crystal	symmetry	functional	remark	result
Lu$_2$ZrN$_2$	R$\bar{3}$m, no. 166	LDA	-	computed electronic band gap 0.00 eV
Zr$_4$NbGa$_3$ (211) surface	I4/mcm, no. 140	r²SCAN	-	electron work function 3.36 eV
Y$_{18.18}$Si$_{18.18}$O$_{63.64}$ glass	-	r²SCAN+rVV10	a learned potential made the glass	average Born effective charge of O -1.97 e; average Born effective charge of Si 3.19 e; average Born effective charge of Y 3.70 e
Hf$_3$Zr$_4$	P6$_3$/m, no. 176	r²SCAN	-	(ρλ)_max (worst transport axis) 19.7 ×10⁻¹⁶ Ω m²